Calculated properties

When C14H10BrNS (P-1) is calculated with r2SCAN+rVV10, the magnitude of CQ(S) is 27.0 MHz, the highest ν_NQR(S) is 14.7 MHz, the EFG Vzz (Br) is 72.7 ×10²¹ V/m², the ηQ(Br) is 0.07, the magnitude of CQ(Br) is 543 MHz and the highest ν_NQR(Br) is 272 MHz.

When Ca3Pd3Tl2Pb (Amm2) is calculated with r2SCAN, the hyperbolic bandwidth is 0.00 eV and the average imaginary part of the interband relative permittivity (800–2500 nm) is 41.

When rutile TaO2 (P42/mnm) is calculated with r2SCAN, the magnitude of CQ(O) is 1.16 MHz and the highest ν_NQR(O) is 0.311 MHz.

We ran r2SCAN on YHf2N3 (P6_3/mmc, hexagonal) and found that its calculated bandgap energy is 0.0 eV.

We ran r2SCAN on Ta2NbMo5 (I4/mmm, tetragonal) and found that its EFG Vzz (Ta) is 1.71 ×10²¹ V/m², its ηQ(Ta) is 0.00, its magnitude of CQ(Ta) is 131 MHz, its highest ν_NQR(Ta) is 28.0 MHz, its EFG Vzz (Nb) is -1.81 ×10²¹ V/m² and its ηQ(Nb) is 0.00.

We ran r2SCAN with HSE06's shift on Si0.65Zn0.18Al0.17O1.735 glass (remark: a learned potential made the glass) and found that its calculated optical band gap (Tauc) is 5.22 eV and its n(633 nm) is 1.550.

We ran r2SCAN on Hf3PbC2 (P6_3/mmc, hexagonal) and found that its bulk modulus is 160 GPa.

We ran r2SCAN on Ba3Mg2Ag4Zn2 (P-3m1, trigonal) (remark: metallic, and in good metals electrons carry most of the heat) and found that its ratio of bulk modulus to shear modulus is 4.61, its longitudinal speed of sound is 2.83 km/s, its transverse wave speed cT is 1.16 km/s, its average sound speed v_avg is 1.32 km/s, its T_Debye is 127 K and its minimum lattice contribution to the thermal conductivity is 0.30 W/(m·K).

When the HfSe3/phosphorene vdW heterojunction is calculated with r2SCAN+rVV10, the adhesion energy is 17.51 meV Å⁻², the vdW gap width is 3.53 angstrom and the interfacial dipole is -0.098 eV.

When Nb2C (P-3m1) (+1.6% biaxial strain in the (10-10) plane) is calculated with PBEsol, the volume is 14 A^3/atom.

We ran r2SCAN+rVV10 on InSb (110) (F-43m) on a BaSrTi2O6 (100) (I4mm) [perovskite (110)] substrate and found that its work per unit area to separate the interface into two free surfaces is 0.62 J/m2, its shortest film–substrate distance is 2.17 angstrom and its interfacial dipole is 0.77 eV.

When MgTlInZnF6 (F-43m, cubic) is calculated with AM05+U, the volume is 13 A^3/atom.